Simulation summary

| Formula | Space group | Case | Method | Remark | Result |
|---|---|---|---|---|---|
| Ni2PdO4 | Cmmm | - | HSE06 hybrid DFT | - | max abs(m) in Ni atomic spheres 1.70 μ_B |
| Sn3Si4 | C2/m | neutral Sn vacancy (site 3 of 3), Sn-rich case, periodic cell with 42 atoms | PET-OMat-S (machine-learned potential) | - | ΔE_f 3.2 eV |
| In2Te3 | I41md | - | r²SCAN+rVV10 | - | band gap pressure coefficient -180 meV/GPa; theoretical band gap volume deformation potential 2.63 eV; bulk modulus B 14.6 GPa |
| Ba4PbBr10 | Immm | - | HSE06 hybrid DFT | - | theoretical band gap E_g 4.6 eV |
| CuIn2Se3S | P1 | - | r²SCAN+rVV10 | - | shear modulus of elasticity 13.6 GPa; Young's modulus of elasticity 36.7 GPa; Poisson ratio 0.35; crystal density 5.34 g/cm³; bulk modulus B 39.4 GPa; A^U 1.3 |
| CeNi2Al5 | Immm | - | r2SCAN meta-GGA | - | abs. cross section per particle volume (small sphere in water, 400–700 nm) 13 μm²/μm³; abs. cross section per particle volume (small sphere in water, 700–1350 nm) 5.5 μm²/μm³ |
| Sc2MgPd4Zn | R-3m | - | r2SCAN meta-GGA | - | resistivity × MFP, worst axis 8.76 ×10⁻¹⁶ Ω m² |
| Sr2ZrTiO6 | Fm-3m | - | PBEsol+U | - | volume per atom 13 Å³ per atom |
| Ti4MnFe | P4/mmm | - | r2SCAN meta-GGA | - | ΔH_f -0.1 eV per atom |
| bilayer Al2Si2O5(OH)4 (space group 1) | - | - | r²SCAN+rVV10 | this method failed a lab check: normal stiffness | normal stiffness K_n 96.5 GPa/nm |
| ScAg5As | P4/mmm | - | HSE06 hybrid DFT | - | volume per atom 20 Å³ per atom |
| Mg4MnO5 | C2/m | - | r²SCAN+U | - | rms atomic displacement of magnesium per Cartesian direction at 0 K 0.048 Å; rms atomic displacement of manganese per Cartesian direction at 0 K 0.040 Å; rms atomic displacement of oxygen per Cartesian direction at 0 K 0.052 Å |